RbCl3 (space group P-1); hybrid DFT (HSE06); unit-cell volume 345.9 Å³; number of formula units Z 2; volume per atom 43.24 Å³
LaErO3 (space group P3m1); MACE-MPA-0 (machine-learned potential); unit cell volume (Z = 1) 75.29 Å³; volume per atom 15.06 Å³
CsCaSbSe4 (space group P21); r2SCAN+rVV10; volume of the unit cell 466.1 Å³; number of atoms in the cell 14; volume per atom 33.29 Å³
Fr3K2AgSbP (space group R3m); PET-MAD-S 1.6 (machine-learned potential); volume of the conventional unit cell (hexagonal axes, 24 atoms) 946.1 Å³
Y3In2N5 (space group Immm); DFT (r2SCAN); volume of the unit cell (Z = 2) 278.4 Å³
RbNi2AlO6 (space group R-3); r2SCAN+U; cell volume V (hexagonal axes, 30 atoms) 408.9 Å³; volume per atom 13.63 Å³
MoRu2Ni2 (space group I4mm); DFT (PBEsol); conventional cell volume (Z = 2) 125.9 Å³
alpha-quartz GeO2 (space group P3121); PBE+U; volume of the conventional unit cell (Z = 3) 125.4 Å³
KMnTiO4 (space group Pmc21); PBE+U; cell volume 354.5 Å³; number of formula units Z 4
Hf2ZrGeO8 (space group Pmm2); AM05; unit cell volume (Z = 1) 129.0 Å³
NaNbS2 (space group P63/mmc); hybrid DFT (HSE06); unit cell volume (Z = 2) 141.0 Å³; volume per atom 17.63 Å³
ZrSnPt2S8 (space group C2/m); DFT (PBE); conventional cell volume 537.3 Å³; number of atoms in the cell 24; volume per atom 22.39 Å³
Ti6Y2N (space group P-3m1); DFT (PBEsol); conventional cell volume 163.8 Å³; number of formula units Z 1
Mg4Ir3RhPt4Zn4 (space group P-43m); DFT (PBEsol); unit cell volume (16 atoms) 226.4 Å³
PbAg2S2 (space group P-3m1); WC; volume of the unit cell (5 atoms) 108.6 Å³
Fe3CoPtNi (space group Amm2); MACE-MPA-0 (machine-learned potential); unit cell volume 149.0 Å³; number of atoms in the cell 12